Computed values

formula & symmetry & case & theory & remark & result & experiment \\
\hline
Y$_{3}$MgIr$_{2}$PdZn$_{2}$ & Amm2, #38 & - & DFT (r2SCAN) & - & Pd quadrupolar coupling constant C$_{Q}$ (absolute value) 104 MHz; frequency of the uppermost Pd NQR line 27.6 MHz; Zn-site V$_{zz}$ -1.62 ×10²¹ V/m²; Zn quadrupolar asymmetry parameter η$_{Q}$ 0.23; Zn quadrupolar coupling constant C$_{Q}$ (absolute value) 4.79 MHz; frequency of the uppermost Zn NQR line 1.42 MHz & - \\
ZrRh$_{2}$Zn & P4/mmm, #123 & - & DFT (r2SCAN) & - & Zn-site V$_{zz}$ -0.82 ×10²¹ V/m²; Zn quadrupolar asymmetry parameter η$_{Q}$ 0.00; Zn quadrupolar coupling constant C$_{Q}$ (absolute value) 2.41 MHz; frequency of the uppermost Zn NQR line 0.724 MHz & - \\
HgZn$_{5}$S$_{5}$Se & P3m1, #156 & -2.4% [0001] uniaxial strain & DFT (PBEsol) & - & strong-absorption onset (α = 10 μm⁻¹) 3.041 eV; reflectance at 589 nm 23.46 %; n(589 nm) 2.862; 589 nm extinction coefficient 0.201; n(193 nm) 2.392; 193 nm extinction coefficient 1.942 & - \\
InSnSb & P3m1 & - & PBEsol + SOC & - & intrinsic resistivity at 300 K 19 μΩ-cm & - \\
Ca$_{2}$Pt$_{3}$GaSi$_{4}$ & P-4m2, #115 & - & DFT (r2SCAN) & - & g(E$_{F}$) 0.35 per eV per atom & - \\
Nb6OsPt & Pm-3 & - & DFT (r2SCAN) & - & first-neighbor distance r(Nb–Nb) 2.55 Å; minimum Nb–Os interatomic distance 2.88 Å; minimum Nb–Pt interatomic distance 2.89 Å & - \\
InGaSb2 & I-42d & - & r2SCAN+rVV10 & - & density-of-states mass of conduction electrons 0.020 m_e; effective density of states for electrons at room temperature 7.2e+16 per cm³; energy separation between the two lowest conduction bands 0.88 eV; effective mass of a hole (m*$_{h}$) 0.31 m_e; m$_{dh}$* 0.84 m_e; valence band effective density of states N$_{v}$ at room temperature 1.9e+19 per cm³ & Ga0.5In0.5Sb (alloy, F-43m): hole mass = 0.19 m_e (polycrystal, 2.6e+17 carriers per cm³, 300 K, p-type, infrared reflectivity) \\
Mn$_{2}$AuBr$_{8}$ & C2/m, #12 & - & hybrid DFT (HSE06) & - & size of the largest magnetic moment inside any manganese atomic sphere 4.28 μB & - \\
Mg$_{23}$ZnSb$_{4}$As$_{4}$N$_{8}$ & P4/mmm, #123 & - & hybrid DFT (HSE06) & - & calculated VBM–CBM gap 1.6 eV & - \\
CuIn$_{2}$PS$_{2}$ & I-4m2, #119 & substitutional Ho impurity at the In site (HoIn), in the growth environment that most promotes this defect & r2SCAN with HSE06 band edges & - & defect formation energy at the valence band maximum (q = 0) 1.44 eV & - \\
LaYOs$_{4}$ & F-43m, #216 & - & DFT (PBEsol) & doubtful & electron-phonon coupling constant λ 1.668; conduction-electron mean free path at room temperature 1.146 nm & - \\
Ta$_{2}$C$_{3}$ & I-43d, #220 & - & DFT (r2SCAN) & - & volume per atom 10 Å^3/atom & - \\
α-Y$_{2}$NCl$_{3}$ & - & calculated at 300 K & DFT (r2SCAN) & - & median mean free path (MFP) of heat-conducting phonons 4.0 nm; median velocity of the phonons responsible for heat conduction 2.3 km/s; median τ of heat-carrying phonons 1.8 ps & - \\
Nb3Al2Mo4 & P-3m1 & - & LDA (VWN) & - & density of states N(E) averaged over approximately E$_{F}$ ± 0.2 eV 0.666 states/eV per atom & - \\
CuZr$_{4}$S$_{8}$ & F-43m, #216 & - & DFT (r2SCAN) & - & Cu-site V$_{zz}$ 0.00 ×10²¹ V/m²; Zr-site V$_{zz}$ 1.57 ×10²¹ V/m²; Zr quadrupolar asymmetry parameter η$_{Q}$ 0.00; Zr quadrupolar coupling constant C$_{Q}$ (absolute value) 6.69 MHz; frequency of the uppermost Zr NQR line 2.01 MHz & - \\
CsSnF3 & Pnma & holes & HSE06 + SOC & - & thermoelectric power at 900 K and a carrier density of 1e+18 cm⁻³ 766 uV/K; thermoelectric power at 900 K and a carrier density of 1e+19 cm⁻³ 568 uV/K; thermoelectric power at 900 K and a carrier density of 1e+20 cm⁻³ 370 uV/K; thermoelectric power at 900 K and a carrier density of 1e+21 cm⁻³ 178 uV/K & - \\
Li2EuGeS4 & I-42m & - & DFT (r2SCAN) & - & elastic tensor component C$_{11}$ 91.4 GPa; elastic tensor component C$_{12}$ 26.9 GPa; elastic tensor component C$_{13}$ 30.4 GPa; elastic tensor component C$_{33}$ 57.8 GPa; elastic tensor component C$_{44}$ 27.8 GPa; elastic tensor component C$_{66}$ 29.4 GPa & - \\
Ba2Zn2Si3 & Cmcm & - & DFT (r2SCAN) & - & free-carrier plasma energy without interband screening 2.46 eV; lowest unscreened intraband plasma energy over electric-field directions 1.26 eV; lowest bulk plasmon energy 12.18 eV; α$_{s}$ (opaque sample) 50 %; VLT (10 nm film) 16 %; width of the hyperbolic frequency range 0.00 eV & - \\
MgIn2O4 & P4122 & at 300 K & DFT (r2SCAN) & - & a-axis lattice thermal conductivity 14 W/mK; phonon thermal conductivity along b 14 W/mK; lattice part of the thermal conductivity along c 16 W/mK & - \\
NbPd$_{4}$Ge & C2/c, #15 & - & DFT (r2SCAN) & - & resistivity × MFP, worst axis 29.3 ×10⁻¹⁶ Ω m² & - \\
TiCoZn2 & Pmmn & - & DFT (r2SCAN) & - & rigidity modulus 53.1 GPa; E 140 GPa; Poisson ratio (ν) 0.32; density 7.41 g/cm3; bulk modulus −V(∂P/∂V) 129 GPa; elastic anisotropy (universal index) 0.89 & - \\
Hf$_{3}$CdB$_{4}$(0001) surface & P3m1, #156 & - & DFT (r2SCAN) & - & specific surface energy 1.0 J/m^2 & - \\
HoTe$_{3}$ & Cmcm, #63 & - & r2SCAN + SOC & The undoped crystal's own electrons and holes change the coefficient by 10 μV/K or more up to 10²¹ per cm³ at 300 K, up to 10²¹ at 600 K and up to 10²¹ at 900 K, and the second set's often at heavier doping and lower temperature too. Those values, of which some even have their sign reversed, hang on the overlap, and on giving electrons and holes the same relaxation time. r2SCAN can close a real gap & S (undoped, τ ∝ 1/DOS, 300 K) -15 uV/K; S (undoped, τ ∝ 1/DOS, 600 K) -27 uV/K; S (undoped, τ ∝ 1/DOS, 900 K) -35 uV/K & - \\
hexagonal Pd2Ge & P-62m & +3.6% shear strain between [0001] and [11-20] & DFT (PBEsol) & - & lowest optical phonon frequency at Γ (imaginary shown as negative) 60.96 cm⁻¹ & - \\